Computed values

Q: What does r²SCAN give for orthorhombic gallium trifluoride (Pnma)?
A: The average Bader volume per Ga atom is 6.4 Å^3 and the average Bader volume per F atom is 13.5 Å^3.